{"compound": "CuZn2GaTe4", "space_group": "I-42m", "method": "derived from AFQMC on cohesion (with the RPA's size correction)", "correlation component E_coh^corr of the cohesive energy [eV/atom]": 1.37}